Simulation summary

We ran optB86b-vdW on RuO4 [C2/c] and found that its unit-cell volume is 308.8 Å³ and its number of atoms in the cell is 20.
When HgIn2PaI6 [R3] is calculated with r2SCAN+rVV10, the unit-cell volume (hexagonal axes, Z = 3) is 1391 Å³.